Computed values

ML WSSe (S side down)/iridium ditelluride; r²SCAN+rVV10 with HSE06 band edges (remark: this method failed a lab check: a barrier's change between two contacts, against spectra); Schottky barrier height for electrons 0.842 eV; Schottky barrier height for holes 1.088 eV
fcc nickel (111) deposited on cubic boron phosphide (110), coincidence cell 3; r²SCAN+rVV10 with HSE06 band edges (remark: this method failed a lab check: a barrier's change between two metals on one substrate); Schottky barrier height for electrons 1.30 eV; Schottky barrier height for holes 0.654 eV